Compound  Space group  Method  Rigidity modulus [GPa]  Young's modulus [GPa]  Poisson ratio  Density [g/cm^3]  Inverse volume compressibility [GPa]  Universal anisotropy  measured
orthorhombic HfCoIr  Imma  DFT (r2SCAN)  99.2  259  0.31  15.6  222  0.36  -
tetragonal Pr3Si2  P4/mbm  DFT (r2SCAN)  38.3  96.2  0.25  5.84  64.6  0.19  density = 6.044 g/cm³ (X-ray)